Ca2EuSbO6 [Pc] / r2SCAN meta-GGA / density of states effective mass for electrons: 13 m₀ / effective DOS Nc (T = 300 K): 1.2e+21 cm⁻³ / energy separation to the next conduction band of the same spin: 0.00 eV / energy distance to the bottom of the conduction band of opposite spin: 3.81 eV / hole effective mass mh*: 12 m₀ / density of states effective mass of holes: 8.3 m₀
Mn2PdCl8 [C2/m] / r2SCAN+U+rVV10 / density of states effective mass for electrons: 13 m₀ / effective DOS Nc (T = 300 K): 1.2e+21 cm⁻³ / energy separation to the next conduction band of the same spin: 1.14 eV / hole effective mass mh*: 23 m₀ / density of states effective mass of holes: 21 m₀ / effective valence band density of states (300 K): 2.5e+21 cm⁻³
BaPdSe2 [Cmcm] / r2SCAN+rVV10 / density of states effective mass for electrons: 0.47 m₀ / effective DOS Nc (T = 300 K): 8.1e+18 cm⁻³ / energy separation between the two lowest conduction bands: 1.47 eV / hole effective mass mh*: 1.7 m₀ / density of states effective mass of holes: 4.8 m₀ / effective valence band density of states (300 K): 2.7e+20 cm⁻³
Tl4RhSbCl12 [P4/mmm] / r2SCAN+rVV10 / density of states effective mass for electrons: 0.82 m₀ / effective DOS Nc (T = 300 K): 1.9e+19 cm⁻³ / energy separation between the two lowest conduction bands: 1.65 eV / hole effective mass mh*: 2.8 m₀ / density of states effective mass of holes: 5.4 m₀ / effective valence band density of states (300 K): 3.2e+20 cm⁻³
Ba2ZnSi2S7 [C2/c] / r2SCAN+rVV10 / density of states effective mass for electrons: 0.59 m₀ / effective DOS Nc (T = 300 K): 1.1e+19 cm⁻³ / energy separation between the two lowest conduction bands: 0.18 eV / hole effective mass mh*: 1.4 m₀ / density of states effective mass of holes: 2.0 m₀ / effective valence band density of states (300 K): 6.9e+19 cm⁻³
Ni3Fe4(PO4)6 [P-1] / r2SCAN+U / density of states effective mass for electrons: 18 m₀ / effective DOS Nc (T = 300 K): 2e+21 cm⁻³ / energy separation to the next conduction band of the same spin: 0.10 eV / hole effective mass mh*: 14 m₀ / density of states effective mass of holes: 11 m₀ / effective valence band density of states (300 K): 9.1e+20 cm⁻³
KNiPdBr6 [C2] / r2SCAN+U+rVV10 / density of states effective mass for electrons: 8.9 m₀ / effective DOS Nc (T = 300 K): 6.6e+20 cm⁻³ / energy separation to the next conduction band of the same spin: 0.12 eV / hole effective mass mh*: 4.0 m₀ / density of states effective mass of holes: 4.1 m₀ / effective valence band density of states (300 K): 2.1e+20 cm⁻³
CdFe2AsO4 [C2/c] / r2SCAN+U / density of states effective mass for electrons: 0.68 m₀ / effective DOS Nc (T = 300 K): 1.4e+19 cm⁻³ / energy separation to the next conduction band of the same spin: 1.03 eV / hole effective mass mh*: 0.20 m₀ / density of states effective mass of holes: 0.78 m₀ / effective valence band density of states (300 K): 1.7e+19 cm⁻³
C4H6NiS6 [P21/c] / r2SCAN+rVV10 / density of states effective mass for electrons: 3.5 m₀ / effective DOS Nc (T = 300 K): 1.6e+20 cm⁻³ / energy separation between the two lowest conduction bands: 0.00 eV / hole effective mass mh*: 2.7 m₀ / density of states effective mass of holes: 3.5 m₀ / effective valence band density of states (300 K): 1.7e+20 cm⁻³
HfO2 [Pmn21] / r2SCAN meta-GGA / density of states effective mass for electrons: 3.9 m₀ / effective DOS Nc (T = 300 K): 1.9e+20 cm⁻³ / energy separation between the two lowest conduction bands: 1.27 eV / hole effective mass mh*: 3.0 m₀ / density of states effective mass of holes: 4.7 m₀ / effective valence band density of states (300 K): 2.5e+20 cm⁻³
Tl2SiSeS2 [P-1] / r2SCAN+rVV10 / density of states effective mass for electrons: 0.89 m₀ / effective DOS Nc (T = 300 K): 2.1e+19 cm⁻³ / energy separation between the two lowest conduction bands: 0.66 eV / hole effective mass mh*: 0.77 m₀ / density of states effective mass of holes: 1.8 m₀ / effective valence band density of states (300 K): 6.3e+19 cm⁻³
RbAuUSe2S [C2/m] / r2SCAN+rVV10 / density of states effective mass for electrons: 8.4 m₀ / effective DOS Nc (T = 300 K): 6.1e+20 cm⁻³ / energy separation to the next conduction band of the same spin: 0.00 eV / hole effective mass mh*: 7.1 m₀ / density of states effective mass of holes: 6.4 m₀ / effective valence band density of states (300 K): 4.1e+20 cm⁻³
monoclinic CdSiO3 / r2SCAN meta-GGA / density of states effective mass for electrons: 0.39 m₀ / effective DOS Nc (T = 300 K): 6.2e+18 cm⁻³ / energy separation between the two lowest conduction bands: 0.79 eV / hole effective mass mh*: 12 m₀ / density of states effective mass of holes: 9.5 m₀ / effective valence band density of states (300 K): 7.3e+20 cm⁻³
LiCr2TiO6 [P1] / r2SCAN+U / density of states effective mass for electrons: 6.8 m₀ / effective DOS Nc (T = 300 K): 4.5e+20 cm⁻³ / energy separation to the next conduction band of the same spin: 1.80 eV / energy distance to the bottom of the conduction band of opposite spin: 1.69 eV / hole effective mass mh*: 3.2 m₀ / density of states effective mass of holes: 2.5 m₀
C12H15ClO3S [C2] / r2SCAN+rVV10 / density of states effective mass for electrons: 2.6 m₀ / effective DOS Nc (T = 300 K): 1.1e+20 cm⁻³ / energy separation between the two lowest conduction bands: 0.35 eV / hole effective mass mh*: 5.8 m₀ / density of states effective mass of holes: 4.8 m₀ / effective valence band density of states (300 K): 2.7e+20 cm⁻³
K4AgAuP2 [C2/m] / r2SCAN+rVV10 / density of states effective mass for electrons: 0.44 m₀ / effective DOS Nc (T = 300 K): 7.3e+18 cm⁻³ / energy separation between the two lowest conduction bands: 0.54 eV / hole effective mass mh*: 3.0 m₀ / density of states effective mass of holes: 3.6 m₀ / effective valence band density of states (300 K): 1.7e+20 cm⁻³